{"formula": "Cs4 F12 Ni3", "sg": "P2/m, no. 10", "xc": "the learned potential PET-OMATPES, at its own relaxed structure and not DFT's", "MLIP-relaxed volume [A^3/atom]": 17.68, "MLIP formation energy (MLIP-relaxed structures) [eV atom⁻¹]": -2.531, "MLIP energy above competing phases (MLIP-relaxed structures) [meV atom⁻¹]": 15}
{"formula": "Ag4 Ga1 P5", "sg": "I-4, no. 82", "xc": "the learned potential PET-MAD, at its own relaxed structure and not DFT's", "MLIP-relaxed volume [A^3/atom]": 18.52, "MLIP formation energy (MLIP-relaxed structures) [eV atom⁻¹]": -0.064, "MLIP energy above competing phases (MLIP-relaxed structures) [meV atom⁻¹]": 67}
{"formula": "Mo1 O5 Sr2", "sg": "C2/m, no. 12", "xc": "the learned potential PET-MAD, at its own relaxed structure and not DFT's", "MLIP-relaxed volume [A^3/atom]": 17.15, "MLIP formation energy (MLIP-relaxed structures) [eV atom⁻¹]": -2.742, "MLIP energy above competing phases (MLIP-relaxed structures) [meV atom⁻¹]": 88}
{"formula": "Th5Sb2O8F4", "sg": "R3m", "xc": "the learned potential PET-MAD, at its own relaxed structure and not DFT's", "MLIP-relaxed volume [A^3/atom]": 18.28, "MLIP formation energy (MLIP-relaxed structures) [eV atom⁻¹]": -3.729, "MLIP energy above competing phases (MLIP-relaxed structures) [meV atom⁻¹]": 79}